r2SCAN+U run on Li2MnSiO4 (dilithium manganese silicate) [Pmn2_1, orthorhombic] finished: switching barrier upper bound = 160 meV/atom, polar well depth upper bound = 160 meV/atom, non-polar reference's energy above the crystal = 160 meV/atom
DFT (r2SCAN) run on CuScS2 [P3m1, trigonal] finished: switching barrier upper bound = 361 meV/atom, polar well depth upper bound = 95.5 meV/atom, non-polar reference's energy above the crystal = 95.5 meV/atom
DFT (r2SCAN) run on Ca2GeP2 [Cmc2_1, orthorhombic] finished: switching barrier upper bound = 100 meV/atom, polar well depth upper bound = 100 meV/atom, non-polar reference's energy above the crystal = 100 meV/atom